DFT-r2SCAN run on LaScMn₂Si₂C (Cm) finished: density of electronic states at εF = 0.37 per eV per atom
DFT-r2SCAN run on K₃CeNp₂O₉ (Cm) finished: magnetic moment on the cerium atom = 0.04 μ_B